Calculated properties

According to DFT (r2SCAN), Mg1 N1 Zr3 in Pm-3m has an energy above hull of 34 meV/atom, a cohesive energy of 5.52 eV/atom, a states at Fermi level of 0.46 per eV per atom, an unenhanced Sommerfeld coefficient of 5.45 mJ/(mol K²) and a density of 5.62 g/cm³.

According to DFT (r2SCAN), Ge2 Mn1 Pd7 in I4/mmm has an energy above hull of 15 meV/atom, a cohesive energy of 4.43 eV/atom, a states at Fermi level of 0.33 per eV per atom, an unenhanced Sommerfeld coefficient of 7.7 mJ/(mol K²) and a density of 9.94 g/cm³.

According to r²SCAN+rVV10, Sc1 Te5 in Cmcm has an energy above hull of 60 meV/atom, a cohesive energy of 3.33 eV/atom, a states at Fermi level of 0.26 per eV per atom, an unenhanced Sommerfeld coefficient of 3.66 mJ/(mol K²), a density of 5.63 g/cm³ and a formation energy with spin-orbit coupling of -0.540 eV/atom.

At the DFT (r2SCAN) level, Cu1 Mg1 Se2 in P3m1 shows an energy above hull of 117 meV/atom, a cohesive energy of 3.39 eV/atom, a states at Fermi level of 0.57 per eV per atom, an unenhanced Sommerfeld coefficient of 5.36 mJ/(mol K²) and a density of 4.39 g/cm³.

At the DFT (r2SCAN) level, Fe3 Mo6 N2 Rh1 in P2₁ shows an energy above hull of 42 meV/atom, a cohesive energy of 5.43 eV/atom, a states at Fermi level of 0.66 per eV per atom, an unenhanced Sommerfeld coefficient of 18.6 mJ/(mol K²) and a density of 9.54 g/cm³.

According to DFT (r2SCAN), Ce2 Pd1 Si3 in P6/mmm has an energy above hull of 0.0 meV/atom, a cohesive energy of 5.28 eV/atom, a states at Fermi level of 0.66 per eV per atom, an unenhanced Sommerfeld coefficient of 9.36 mJ/(mol K²) and a density of 6.20 g/cm³.

At the DFT (r2SCAN) level, Mn2Co4Ga2C in I4/mmm shows an energy above hull of 37 meV/atom, a cohesive energy of 4.46 eV/atom, a states at Fermi level of 0.20 per eV per atom, an unenhanced Sommerfeld coefficient of 4.23 mJ/(mol K²) and a density of 8.16 g/cm³.

At the r²SCAN+rVV10 level, La2 P1 S1 in Pmmn shows an energy above hull of 0.0 meV/atom, a cohesive energy of 5.97 eV/atom, a states at Fermi level of 0.36 per eV per atom, an unenhanced Sommerfeld coefficient of 3.36 mJ/(mol K²) and a density of 5.35 g/cm³.

At the DFT (r2SCAN) level, Ni2 Sn3 Sr3 in C2/m shows an energy above hull of 82 meV/atom, a cohesive energy of 3.57 eV/atom, a states at Fermi level of 0.55 per eV per atom, an unenhanced Sommerfeld coefficient of 10.32 mJ/(mol K²), a density of 5.62 g/cm³ and a formation energy with spin-orbit coupling of -0.516 eV/atom.

According to DFT (r2SCAN), Pt3 Zn8 in C2/m has an energy above hull of 3 meV/atom, a cohesive energy of 3.08 eV/atom, a states at Fermi level of 0.22 per eV per atom, an unenhanced Sommerfeld coefficient of 5.8 mJ/(mol K²), a density of 11.96 g/cm³ and a formation energy with spin-orbit coupling of -0.440 eV/atom.

At the DFT (r2SCAN) level, Ag1 Ge2 Sr1 Zn1 in I-4m2 shows an energy above hull of 0.0 meV/atom, a cohesive energy of 3.18 eV/atom, a states at Fermi level of 0.21 per eV per atom, an unenhanced Sommerfeld coefficient of 2.55 mJ/(mol K²) and a density of 6.47 g/cm³.

At the DFT (r2SCAN) level, Ca1 Ga1 Pt2 Si1 in P4/nmm shows an energy above hull of 0.0 meV/atom, a cohesive energy of 5.20 eV/atom, a states at Fermi level of 0.53 per eV per atom, an unenhanced Sommerfeld coefficient of 6.20 mJ/(mol K²), a density of 9.75 g/cm³ and a formation energy with spin-orbit coupling of -0.990 eV/atom.